Simulation summary

According to GW (G0W0@PBE), β-TeO$_{3}$ has a calculated E$_{g}$^dir of 2.833 eV.